Calculated properties

| Crystal | Space group | Case | Method | Remark | Result |
|---|---|---|---|---|---|
| Hf2Os5Al3 | R-3m | no spin | r²SCAN | - | E_f -0.5 eV per atom |
| CrCo₅Ga₄ | P4/mmm | - | r2SCAN + spin-orbit coupling | - | spin-only saturation magnetization μ₀M_s 0.41 T |
| largely disordered NiTi deposited on a-Al₂O₃, interfacial oxygen 4.5 nm⁻² | - | - | r2SCAN with HSE06 band edges | a learned potential made the glass; doubtful | barrier height ΦBp 4.53 eV |
| Pd₂NiIn | P4/mmm | cell parameters taken from Pd₂AuIn | HSE | - | calculated band-gap energy 0.0 eV |
| H₈NC₃Cl | P2₁/c | +1.2% uniaxial deformation along [010] | r²SCAN | - | harmonic mean of the directional hole effective masses 3.303 mₑ |
| La₂Ir₂Si | C2/c | - | r²SCAN | - | V/N 22 A^3/atom |
| Y₅S₄Br | I4/m | - | r²SCAN | - | crystallographic density Dx 4.97 g cm⁻³; E_compound − E_competing phases 120 meV per atom; cohesive energy of the solid 5.37 eV per atom; N(EF) 0.48 per eV per atom |
| ScZr₇ | Immm | - | GGA-PBEsol | - | density of states within about 0.2 eV of the Fermi energy 0.801 states/eV per atom |
| ScHf₂Ni₉ | P4/mmm | - | r²SCAN | - | bare plasma frequency ωpl 3.19 eV; Fermi velocity vF (rms) 3.41 ×10⁵ m/s; product of electrical resistivity ρ and carrier mean free path λ 24.5 ×10⁻¹⁶ Ω m²; lowest Drude plasma frequency 3.10 eV; largest principal plasma frequency 3.24 eV; resistivity scaling figure of merit ρλ for the best axis 24.1 ×10⁻¹⁶ Ω m² |
| SrCa₃F₈ | Pm3̄m | at 300 kelvin | r²SCAN | - | third-order anharmonic force in classically sampled thermal configurations as a percent of the harmonic force 20; percent of heat-carrying phonon scattering due to four-phonon processes 10; percent of lattice heat conduction due to interband phonon tunneling 11 |
| CdP2 | I4122 | - | r2SCAN + spin-orbit coupling | The undoped crystal's own electrons and holes change the coefficient by 10 μV/K or more up to 10¹⁸ per cm³ at 900 K, and the second set's often at heavier doping and lower temperature too. Those values hang on the gap, and on giving electrons and holes the same relaxation time. r2SCAN usually makes a gap too narrow. HSE06 gives these bands a gap of 1.36 eV | intrinsic a-axis conductivity per unit relaxation time (σa/τ) at T = 600 K 0.00021 ×10¹⁸ per Ω m s; intrinsic a-axis conductivity per unit relaxation time (σa/τ) at T = 900 K 0.0095 ×10¹⁸ per Ω m s; σc/τ (undoped, 600 K) 0.00082 ×10¹⁸ per Ω m s; σc/τ (undoped, 900 K) 0.036 ×10¹⁸ per Ω m s |
| Zn2CrTa2O8 | P-1 | - | r2SCAN+U shifted to the HSE06 gap | - | calculated excess of the optical onset over the energy gap 0.04 eV; photon energy at which the direct absorption coefficient reaches 10 μm⁻¹ 3.14 eV; direct contribution to the absorption coefficient at 589 nm 0.00 per μm; ideal solar cell efficiency for a 0.5 μm thick absorber with direct absorption only 9.1 % |